CuAgCdSnS4 (space group I-4) / PET-MAD-S 1.6 (machine-learned potential) / elastic constant C44: 25.42 GPa / Poisson's ratio (Hill average): 0.373 / longitudinal speed of sound in a polycrystal: 4.176 km/s / transverse speed of sound in a polycrystal: 1.880 km/s / elastic Debye temperature: 222.6 K
gallium aluminum phosphide (Ga4Al3P7) (space group R3m) / PET-OMAD-S (machine-learned potential) / elastic constant C44: 38.50 GPa / Poisson's ratio (Hill average): 0.269 / Vickers hardness (empirical estimate): 6.641 GPa / longitudinal speed of sound in a polycrystal: 6.416 km/s / transverse speed of sound in a polycrystal: 3.609 km/s / elastic Debye temperature: 438.6 K
Sr2AuP (space group R3m), on the lattice of Ba2AuP / PET-OMat-S (machine-learned potential) / elastic constant C44: 1.93 GPa / Poisson's ratio (Hill average): 0.304
gold iridium selenide (AuIrSe2) (space group R-3m) / PET-OMAD-S (machine-learned potential) / elastic constant C44: 12.22 GPa / Poisson's ratio (Hill average): 0.389 / longitudinal speed of sound in a polycrystal: 3.648 km/s / transverse speed of sound in a polycrystal: 1.554 km/s / elastic Debye temperature: 187.4 K